Simulation summary

When PdPo2 in P-3m1 is calculated with GGA-PBE, the total spin moment is 0.00 μB per formula unit.
We ran r²SCAN on CeHf3O8 in P-1 and found that its total magnetic moment per formula unit is 0.00 μB.
When MnCoGe in P6_3/mmc is calculated with DFT-LDA, the total spin moment is 2.56 μB/formula unit.
We ran r²SCAN on SrCaAuIn7 in P4mm and found that its total spin moment is 0.00 μB/formula unit.
We ran r²SCAN on AlB2 (aluminium diboride) in I4_1/amd and found that its net moment is 0.00 μB per formula unit.
We ran GGA-PBE on PbI2 in Cmmm and found that its magnetic moment is 0.00 μB/formula unit.
When K2AgCl2F2 in Cmce is calculated with r²SCAN, the magnetic moment is 0.00 μB per formula unit.
We ran r2SCAN+rVV10 on AgAu4 in I4/m and found that its total magnetic moment per formula unit is 0.00 μB.
We ran r2SCAN+rVV10 on InNbTe3 in Pnma and found that its total spin moment is 0.00 μB/formula unit.
We ran r²SCAN on EuSnF6 in Fm-3m (remark: the magnetic order is undecided) and found that its magnetic moment is 7.00 μB/formula unit.
When SrSn2O3 in P2_1/c is calculated with r2SCAN+rVV10, the magnetic moment is 0.00 μB/formula unit.
When FeCoNi2 in I4/mmm is calculated with AM05, the total spin moment per formula unit is 5.60 μB.